Calculated properties

Within HISS, a Hg4ZnSe2Te3(11-20) slab in No. 160 (4.4 Å film) is found to have a calculated band gap of 2.35 eV.
Within hybrid DFT (HSE06), Cr4VTe8 in No. 164 is found to have a calculated band gap of 0.00 eV.
Ge3C in No. 160 (-0.75% uniaxial strain along [11-20]) was studied in HISS, where its calculated band gap equals 0.00 eV.
GeBi2Se2Te2 in No. 166 (at 4 GPa) was studied in hybrid DFT (HSE06), where its calculated band gap equals 0.00 eV.
Within an optimally tuned hybrid, Al2(CN2)3 in R-3c is found to have a calculated band gap of 5.34 eV.
Within HISS, WSTe in No. 160 is found to have a calculated band gap of 0.93 eV.
Within hybrid DFT (HSE06), K3FeF6 in No. 225 is found to have a calculated band gap of 5.42 eV.
TlAgCd2Cl8 in No. 10 was studied in hybrid DFT (HSE06), where its calculated band gap equals 1.65 eV.
Within hybrid DFT (HSE06), KMnIrO6 in P312 is found to have a calculated band gap of 0.00 eV.
Within hybrid DFT (HSE06), La4NiTe3 in No. 65 is found to have a calculated band gap of 0.00 eV.
Within DFT (LDA), CoPtAl5 in No. 8 (on the lattice of CoNiAl5) is found to have a calculated band gap of 0.00 eV.
Within vdW-DF-C09, Sr3Ca3GeO8 in No. 12 is found to have a calculated band gap of 2.01 eV.